Simulation summary

SrCdO₂ [P4/mmm] | PET-OMAD-S (machine-learned potential) | unit cell volume 59.36 Å³ | number of formula units Z 1
WPdTe₃Se [P3m1] | DFT (PBEsol) | unit cell volume (Z = 1) 141.4 Å³ | volume per atom 23.57 Å³
K₂ZnCr₂O₈·2H₂O [C2/c] | r2SCAN meta-GGA | unit cell volume 922.6 Å³ | number of formula units Z 4
TiW₂B₆ [R3̄m] | DFT (PBEsol) | unit cell volume (hexagonal axes, 27 atoms) 231.2 Å³